Simulation summary

rev-vdW-DF2 run on K2As2SnS6 [P-3] finished: unit cell volume (Z = 1) = 285.7 Å³
HSE06 hybrid DFT run on tetragonal Cd2PbS2Te [I-4m2] finished: unit cell volume (Z = 2) = 384.5 Å³, volume per atom = 32.04 Å³